Calculated properties

| Crystal | Space group | System | Functional | Remark | Result |
|---|---|---|---|---|---|
| B12H14O12 | P21/c | - | r2SCAN+rVV10 | - | energy above hull 251 meV/atom; cohesive energy 4.88 eV/atom; density 2.04 g/cm³ |
| InMg11S8Se4 | P1 | - | r2SCANh | - | theoretical band gap with spin-orbit coupling 1.30 eV |
| O9S2TlV | P212121 | - | DFT (r2SCAN) | - | mean Bader charge (Tl) 0.91 e; mean Bader charge (V) 2.35 e; mean Bader charge (S) 4.07 e; mean Bader charge (O) -1.27 e |
| CeCs2Cu3F12 | R-3m | - | r2SCAN+U | - | other spins edge below the valence band top 0.08 eV; other spins edge above the conduction band bottom 0.00 eV |
| PdCoO2(01-12) [R-3m] deposited on MgGeP2(101) [I-42d] | - | - | r2SCAN+rVV10 | this method failed a lab check: work of separation | work of separation 1.83 J/m² |
| ScNb4C4H | I4/m | spin-orbit: if heavy | r2SCAN with the coupling to phonons | - | Sommerfeld coefficient γ in r2SCAN, with any correction for spin-orbit coupling 17.32 mJ/(mol K²) |
| Cs2PtSTe2 | P-1 | - | DFT (r2SCAN) | - | density 5.49 g/cm³; energy above competing phases 15 meV/atom; cohesive energy 3.35 eV/atom |
| metatelluric acid | Pc | - | r2SCAN+rVV10 | - | formation energy -1.04 eV/atom |
| Mn3Pt | Pm-3n | - | LAK | - | magnetic moment 2.99 μB/atom |
| AsOsTe | P21/c | - | derived from DFT (r2SCAN) | - | band gap of the r2SCAN run from which G0W0 starts 0.50 eV |
| titania(B) | - | aluminum replacing titanium, Wyckoff 4i, x = 0.19, y = 0, z = 0.78, growth conditions giving the defect its lowest formation energy | r2SCAN with HSE06 band edges | further charges may be stable | formation energy with Fermi level at valence band top (charge -1) 2.78 eV |
| As2S2Se | P21/c | - | r2SCAN+rVV10 | - | density 4.04 g/cm³; energy above competing phases 20 meV/atom; cohesive energy 3.15 eV/atom |
| Ir2P2STe | P21 | - | WC | - | theoretical band gap 0.97 eV |
| MgSnZnZr | Pmmm | - | DFT-PBEsol | without LO-TO splitting | highest zone-center phonon 301 cm-1 |
| BPd6(110) slab | C2/c | - | DFT (r2SCAN) | - | surface energy 1.68 J/m2 |
| Cs3HoSb2 | Ibam | - | hybrid DFT (HSE06) | 4f levels left out | theoretical band gap 1.41 eV |